DFT results

tungsten disilicide (110)/monolayer phosphorene contact by r2SCAN+rVV10 => unrelaxed separation energy per unit area 1.864 J/m², interface distance d 2.468 Å, WF of the contact 4.273 eV, ΔE_vac on adding the sheet 0.275 eV
Zr3Fe2Zn3 (space group P-62m) by r2SCAN+SOC => magneto-crystalline anisotropy energy density K_MCA -0.71 MJ/m³, magnetic anisotropy ΔE -0.30 meV per magnetic atom, spin-only magnetisation 0.27 T
Nb4Te5S3 (space group Cm) by rVV10 => average volume per atom 25.3 Å³/atom
ThFe3Ni2 (space group #191) by r2SCAN => highest magnetic moment on any atom 2.74 Bohr magnetons, net magnetization 1.06 T, Fermi-level spin polarization magnitude 66 %, min(E_non-FM) − E_FM 8 meV per magnetic atom
Sc6NbO12 (space group R-3) by r2SCAN => net magnetization 0.054 T, spin polarization at the Fermi level -92 %
ordered Rb0.5K0.5HgAs (space group #164) by r2SCAN+rVV10 => optical reflectivity R at 450 nm 38 %, optical reflectivity R at 550 nm 32 %, optical reflectivity R at 633 nm 28 %, optical reflectivity R at 650 nm 28 %
CeSe2Br2 (space group #12), absolute temperature 300 K by r2SCAN+rVV10 => κ_ph ∥ a 0.80 W m-1 K-1, b-axis lattice thermal conductivity 1.1 W m-1 K-1, κ_L,c 0.53 W m-1 K-1
Sr3Ag4Sn4 (space group Immm) by r2SCAN => average interband contribution to Im(ε) in the 800–2500 nm range 20
CsRbTe (space group P42/mmc) by LDA => CBM effective mass 0.29 m0
BaMg4In2 (space group #136) by r2SCAN => imaginary part of the interband dielectric function at 0.5 eV 99, imaginary part of the interband dielectric function at 0.75 eV 60, imaginary part of the interband dielectric function at 1 eV 40, imaginary part of the interband dielectric function at 1.25 eV 38, imaginary part of the interband dielectric function at 1.5 eV 29, imaginary part of the interband dielectric function at 2 eV 21
PbCuF6 (space group #2) by r2SCAN => elastic constant C24 -11.4 GPa, elastic constant C25 -2.3 GPa, elastic constant C26 -4.7 GPa, elastic constant C34 10.3 GPa, elastic constant C35 -4.8 GPa, elastic constant C36 -5.2 GPa
Mo4CrSi3 (space group #140) by SG4 => average volume per atom 13.5 Å³/atom
Nb2Te6I (space group P21/c) by r2SCAN+rVV10 => single-layer electron affinity 4.09 eV, layer thickness z_max − z_min from atomic coordinates 5.13 Å, interlayer d-spacing of the bulk 6.78 Å, closest interlayer contact distance 3.73 Å
Sr2LuBiO6 (space group #14) by r2SCAN => average QTAIM atomic volume of Sr 16.7 Å^3, average QTAIM atomic volume of Lu 11.6 Å^3, average QTAIM atomic volume of Bi 12.2 Å^3, average QTAIM atomic volume of O 14.7 Å^3
In2Ga (space group #140) by r2SCAN => resistivity × MFP, worst axis 9.30 ×10⁻¹⁶ Ω m²
LaZnSbO (space group R-3m) by r2SCAN => elastic constant C11 124 GPa, elastic constant C12 42.4 GPa, elastic constant C13 42.4 GPa, elastic constant C33 136 GPa, elastic constant C44 6.0 GPa, elastic constant C14 0.6 GPa